Sc12Hf11WN24 (P-3m1), (01-12) surface
functional: RPBE
adsorption energy of H by RPBE: -0.56 eV
adsorption energy of N by RPBE: -0.93 eV
adsorption energy of H less that of N by RPBE: 0.36 eV

SiAs4Se8 (F-43m), (100) surface
functional: RPBE
remark: relaxed again to a volume 10% larger than its try's
adsorption energy of H by RPBE: 0.92 eV